Calculated properties

We ran r2SCAN with HSE06 band edges on C on O's site in RbSn2(PO4)3 (space group R-3) (site 18f at 0.04 0.22 0.2) and found that its no. of unpaired e⁻ (charge +2) is 0.00, its no. of unpaired e⁻ (charge -1) is 1 and its no. of unpaired e⁻ (charge -2) is 0.00.